| Compound | Space group | System | Method | Result |
|---|---|---|---|---|
| Rb2MnU3O11 | R-3c | - | r2SCAN+U | C_V,m at 50 K 80 J/(mol K); C_V,m at 100 K 180 J/(mol K); C_V,m at 200 K 296 J/(mol K); C_V,m at 298 K 350 J/(mol K); C_V,m at 600 K 401 J/(mol K); C_V,m at 1000 K 415 J/(mol K) |
| VAu2 | C2/m | - | PBEsol+DMFT | γ 17.085 mJ/(mol K²) |
| SrCoC | P21/c | - | r2SCAN | energy above the convex hull 97 meV per atom; cohesive energy (E_coh) 4.71 eV atom⁻¹; density of states at the Fermi level 0.13 per eV per atom; bare linear specific-heat coefficient γ_b 0.93 mJ/(mol K²); density ρ 5.49 g/cc |
| La3CoRh | P21/m | - | r2SCAN | energy above the convex hull 90 meV per atom; cohesive energy (E_coh) 4.70 eV atom⁻¹; density of states at the Fermi level 0.80 per eV per atom; bare linear specific-heat coefficient γ_b 9.45 mJ/(mol K²); density ρ 6.77 g/cc |
| HfFe4Ag | F-43m | - | r2SCAN | energy above the convex hull 131 meV per atom; cohesive energy (E_coh) 4.65 eV atom⁻¹; density of states at the Fermi level 0.32 per eV per atom; bare linear specific-heat coefficient γ_b 4.56 mJ/(mol K²); density ρ 10.01 g/cc; E_form (SOC) -0.003 eV atom⁻¹ |
| Ni11In5 | P2/m | - | r2SCAN | energy above the convex hull 98 meV per atom; cohesive energy (E_coh) 3.99 eV atom⁻¹; density of states at the Fermi level 0.62 per eV per atom; bare linear specific-heat coefficient γ_b 23.4 mJ/(mol K²); density ρ 9.54 g/cc |
| VCo3Be2 | Pmma | double counting: fixed, bands: r2scan, kelvin: 600 | r2SCAN+DMFT at 600 K with a fixed double counting | share of the density of states projected onto magnetic ions at the poorer gap edge in dynamical mean-field theory (0 if there is no gap or a wide band sets it) 0.00 %; electronic heat capacity coefficient by DMFT 3.6 mJ/(mol K²) |
| Ti3MoAl2 | P4/mmm | - | PBEsol+DMFT | γ 9.738 mJ/(mol K²) |